First-principles data

Ba3In2Ga4 [P3m1] by r2SCAN => magnetic moment 0.06 μB/formula unit
NdIrAs [I41md] by MS-B86bl (remark: another spin order may be lower) => magnetic moment 3.23 μB/formula unit